r2SCAN run on Y3Zr2N4 (space group P-3m1) finished: largest atomic moment = 0.12 μB, magnetisation = 0.00 T, size of the spin polarisation at Fermi level = 0.00 %
r²SCAN+SOC run on Mn3Fe (space group Immm) finished: orbital moments (spins along b, Fe) = 0.028 μB
r2SCAN run on CoSc2IO8 (space group Cmmm) finished: hole mass (along a) = 3.8 m_e, hole mass (along c) = 13 m_e, hole mass (along b) = 17 m_e
r2SCAN run on ZrNi15Si4 (space group P4/mmm) finished: states at the Fermi level per eV per atom of its element (Zr 4d) = 0.13, states at the Fermi level per eV per atom of its element (Ni 3d) = 0.53, states at the Fermi level per eV per atom of its element (Si 3p) = 0.14